| Compound | Symmetry | Theory | Result |
|---|---|---|---|
| CaZr(BO3)2 | R-3 | r2SCAN+rVV10 | crystal elongation from the Wulff construction 1; flatness of the Wulff construction 1.03; Wulff area ratio A_{hkl}/A_total for the dominant form 63 %; area-weighted mean surface energy from the Wulff construction 0.97 J m-2; 5 nm particle formation energy -3.118 eV/atom; sphericity (Wulff construction) 0.91 |
| SrZn2As2 | P-3m1 | r2SCAN+rVV10 | crystal elongation from the Wulff construction 1.05; flatness of the Wulff construction 1; Wulff area ratio A_{hkl}/A_total for the dominant form 87 %; area-weighted mean surface energy from the Wulff construction 0.58 J m-2; 5 nm particle formation energy -0.698 eV/atom; sphericity (Wulff construction) 0.84 |
| Hg4CdTeS4 | I-4m2 | r2SCAN+rVV10 | crystal elongation from the Wulff construction 1; flatness of the Wulff construction 1.29; Wulff area ratio A_{hkl}/A_total for the dominant form 36 %; area-weighted mean surface energy from the Wulff construction 0.32 J m-2; 5 nm particle formation energy -0.215 eV/atom; sphericity (Wulff construction) 0.88 |
| WMo | Cmmm | r²SCAN | crystal elongation from the Wulff construction 1.01; flatness of the Wulff construction 1; area-weighted mean surface energy from the Wulff construction 3.38 J m-2; 5 nm particle formation energy 0.413 eV/atom; sphericity (Wulff construction) 0.96 |